{"compound": "Ta3RuRh2", "space_group": "Imma", "method": "r²SCAN", "energy above the convex hull [meV per atom]": 65, "cohesive energy of the solid [eV atom⁻¹]": 7.27, "density of states at the Fermi energy [per eV per atom]": 0.84, "unrenormalized Sommerfeld coefficient γ0 [mJ/(mol K²)]": 11.88, "density ρ [g/cm3]": 14.99, "ΔEf with SOC [eV atom⁻¹]": -0.433}
{"compound": "La4GeSbN", "space_group": "Cmcm", "method": "r2SCAN+rVV10", "energy above the convex hull [meV per atom]": 76, "cohesive energy of the solid [eV atom⁻¹]": 5.26, "density of states at the Fermi energy [per eV per atom]": 0.54, "unrenormalized Sommerfeld coefficient γ0 [mJ/(mol K²)]": 8.96, "density ρ [g/cm3]": 6.40, "ΔEf with SOC [eV atom⁻¹]": -1.178}
{"compound": "Ti4Nb2C3P3", "space_group": "C2/c", "method": "r²SCAN", "energy above the convex hull [meV per atom]": 0.0, "cohesive energy of the solid [eV atom⁻¹]": 6.47, "density of states at the Fermi energy [per eV per atom]": 0.31, "unrenormalized Sommerfeld coefficient γ0 [mJ/(mol K²)]": 8.9, "density ρ [g/cm3]": 5.42}
{"compound": "Hf3GeP2", "space_group": "Immm", "method": "r²SCAN", "energy above the convex hull [meV per atom]": 44, "cohesive energy of the solid [eV atom⁻¹]": 6.10, "density of states at the Fermi energy [per eV per atom]": 0.34, "unrenormalized Sommerfeld coefficient γ0 [mJ/(mol K²)]": 4.86, "density ρ [g/cm3]": 10.04, "ΔEf with SOC [eV atom⁻¹]": -1.141}
{"compound": "La8ZnGa2", "space_group": "C2/m", "method": "r²SCAN", "energy above the convex hull [meV per atom]": 28, "cohesive energy of the solid [eV atom⁻¹]": 3.82, "density of states at the Fermi energy [per eV per atom]": 0.95, "unrenormalized Sommerfeld coefficient γ0 [mJ/(mol K²)]": 24.6, "density ρ [g/cm3]": 6.45}
{"compound": "body-centered cubic metallic lead (Pb)", "method": "r²SCAN", "energy above the convex hull [meV per atom]": 42, "cohesive energy of the solid [eV atom⁻¹]": 2.78, "density of states at the Fermi energy [per eV per atom]": 0.58, "unrenormalized Sommerfeld coefficient γ0 [mJ/(mol K²)]": 1.36, "density ρ [g/cm3]": 11.11, "ΔEf with SOC [eV atom⁻¹]": 0.025, "expt.": "Pb (Fm-3m): cohesive energy 2.03 eV per atom (298 K); Pb (fcc, Fm-3m): density 11.4 g/cm³ (298 K); Pb (α, A1, Fm-3m): Sommerfeld coefficient 3.1 mJ/(mol K²)"}
{"compound": "CuZnS2", "space_group": "P-4m2", "method": "r²SCAN", "energy above the convex hull [meV per atom]": 64, "cohesive energy of the solid [eV atom⁻¹]": 3.39, "density of states at the Fermi energy [per eV per atom]": 0.68, "unrenormalized Sommerfeld coefficient γ0 [mJ/(mol K²)]": 6.44, "density ρ [g/cm3]": 4.36}
{"compound": "NbRhCu4", "space_group": "F-43m", "method": "r²SCAN", "energy above the convex hull [meV per atom]": 6, "cohesive energy of the solid [eV atom⁻¹]": 4.72, "density of states at the Fermi energy [per eV per atom]": 0.20, "unrenormalized Sommerfeld coefficient γ0 [mJ/(mol K²)]": 2.76, "density ρ [g/cm3]": 9.84}
{"compound": "BaRhO2", "space_group": "Cmcm", "method": "r²SCAN", "energy above the convex hull [meV per atom]": 7, "cohesive energy of the solid [eV atom⁻¹]": 5.18, "density of states at the Fermi energy [per eV per atom]": 0.22, "unrenormalized Sommerfeld coefficient γ0 [mJ/(mol K²)]": 2.08, "density ρ [g/cm3]": 6.68}
{"compound": "Ti4Ni3Ru", "space_group": "P4/mmm", "method": "r²SCAN", "energy above the convex hull [meV per atom]": 68, "cohesive energy of the solid [eV atom⁻¹]": 5.32, "density of states at the Fermi energy [per eV per atom]": 0.78, "unrenormalized Sommerfeld coefficient γ0 [mJ/(mol K²)]": 14.72, "density ρ [g/cm3]": 7.11}
{"compound": "FeCuGe4", "space_group": "I4/mcm", "method": "r²SCAN", "energy above the convex hull [meV per atom]": 195, "cohesive energy of the solid [eV atom⁻¹]": 3.83, "density of states at the Fermi energy [per eV per atom]": 0.38, "unrenormalized Sommerfeld coefficient γ0 [mJ/(mol K²)]": 5.34, "density ρ [g/cm3]": 7.65}
{"compound": "La3Cu2AmO8", "space_group": "P4mm", "method": "r2SCAN+U", "energy above the convex hull [meV per atom]": 27, "density of states at the Fermi energy [per eV per atom]": 0.32, "unrenormalized Sommerfeld coefficient γ0 [mJ/(mol K²)]": 10.5, "density ρ [g/cm3]": 7.74, "ΔEf with SOC [eV atom⁻¹]": -2.894}
{"compound": "Ba2Ag6Ga3", "space_group": "P-62m", "method": "r²SCAN", "energy above the convex hull [meV per atom]": 91, "cohesive energy of the solid [eV atom⁻¹]": 2.91, "density of states at the Fermi energy [per eV per atom]": 0.65, "unrenormalized Sommerfeld coefficient γ0 [mJ/(mol K²)]": 16.8, "density ρ [g/cm3]": 7.20}
{"compound": "YbSi3", "space_group": "I4/mmm", "method": "r²SCAN", "energy above the convex hull [meV per atom]": 111, "cohesive energy of the solid [eV atom⁻¹]": 4.31, "density of states at the Fermi energy [per eV per atom]": 0.56, "unrenormalized Sommerfeld coefficient γ0 [mJ/(mol K²)]": 5.24, "density ρ [g/cm3]": 6.28, "ΔEf with SOC [eV atom⁻¹]": -0.317}
{"compound": "NiPdAu2", "space_group": "P4/mmm", "method": "r²SCAN", "energy above the convex hull [meV per atom]": 85, "cohesive energy of the solid [eV atom⁻¹]": 3.89, "density of states at the Fermi energy [per eV per atom]": 0.69, "unrenormalized Sommerfeld coefficient γ0 [mJ/(mol K²)]": 6.48, "density ρ [g/cm3]": 15.32, "ΔEf with SOC [eV atom⁻¹]": -0.009}
{"compound": "ScFe2Ga2C", "space_group": "P4/mmm", "method": "r²SCAN", "energy above the convex hull [meV per atom]": 140, "cohesive energy of the solid [eV atom⁻¹]": 4.64, "density of states at the Fermi energy [per eV per atom]": 0.56, "unrenormalized Sommerfeld coefficient γ0 [mJ/(mol K²)]": 7.98, "density ρ [g/cm3]": 6.40}